Calculated properties

| crystal | space group | functional | result |
|---|---|---|---|
| Sc2Ba3O6 | I4/mmm, no. 139 | r2SCAN | conventional cell volume 368.7 Å³; number of formula units Z 2; volume per atom 16.76 Å³ |
| CaPtSi3 | I4mm | r2SCAN | conventional cell volume (10 atoms) 175.8 Å³ |